Calculated properties

With DFT (r2SCAN), we obtain for Sc3Bi2Te in P63/mmc a unit-cell volume of 320.3 Å³ and a number of formula units Z of 2.
Calculations on B11 TiAg with DFT (r2SCAN) yield a unit-cell volume (Z = 2) of 68.51 Å³.
Calculations on InSbTe3 in R3m with rev-vdW-DF2 yield a unit-cell volume (hexagonal axes) of 527.2 Å³ and a number of formula units Z of 3.
With SevenNet-0 (machine-learned potential), we obtain for BaZn2GeGa in I4mm a unit-cell volume of 225.2 Å³ and a number of atoms in the cell of 10.
With r2SCAN+D3(BJ), we obtain for WHfS4 in Cmm2 a unit-cell volume of 240.0 Å³ and a number of atoms in the cell of 12.
With DFT (r2SCAN), we obtain for trigonal BaMgPd2Al2 in P-3m1 a unit-cell volume of 134.2 Å³ and a number of atoms in the cell of 6.
Calculations on tetragonal Fe2Pd5Pt in I4/mmm with DFT (PBEsol) yield a unit-cell volume (16 atoms) of 224.9 Å³ and a volume per atom of 14.05 Å³.
With r2SCAN+D4, we obtain for 2H-tungsten diselenide a unit-cell volume of 124.9 Å³ and a number of atoms in the cell of 6.
Calculations on SiSn in R3m with PET-OMat-S (machine-learned potential) yield a unit-cell volume (hexagonal axes) of 667.9 Å³ and a number of formula units Z of 12.
Calculations on ScVCO2 in P21/m with r2SCAN+rVV10 yield a unit-cell volume (10 atoms) of 105.2 Å³.
Calculations on tetragonal Y2ScAlO6 in P4/mmm with DFT (PBEsol) yield a unit-cell volume of 112.8 Å³ and a number of atoms in the cell of 10.
With DFT (r2SCAN), we obtain for orthorhombic ZrTa2Ti3Sn3 in Amm2 a unit-cell volume of 350.9 Å³ and a number of formula units Z of 2.
Calculations on double perovskite NaLa2IrO6 with DFT (r2SCAN) yield a unit-cell volume (Z = 2) of 267.6 Å³.
Calculations on tetragonal Mn2InAl in P4/mmm with DFT (PBEsol) yield a unit-cell volume of 57.58 Å³, a number of formula units Z of 1 and a volume per atom of 14.40 Å³.
Calculations on triclinic C2H6N10S2 in P-1 with HSE06+D3(BJ) yield a unit-cell volume of 212.6 Å³ and a number of formula units Z of 1.
With DFT (r2SCAN), we obtain for tetragonal La4Pb2O in I4/mmm a unit-cell volume (Z = 2) of 425.5 Å³.